Simulation summary

Q: What does hybrid DFT (HSE06) give for Cd4ZnTe5 [I-4, #82]?
A: The total spin moment is 0.00 μB per formula unit.

Task: estimate the r²SCAN+rVV10 result for Cs2PtN2 [Immm].
Answer: net magnetic moment per formula unit 0.00 μB

Task: estimate the r²SCAN+rVV10 result for Cu4AuPO4 [I-4, #82].
Answer: magnetic moment 0.00 μB/formula unit

Task: estimate the r²SCAN+U+rVV10 result for Na3MnBr6 [C2/c, #15].
Answer: magnetic moment 4.0 μB per formula unit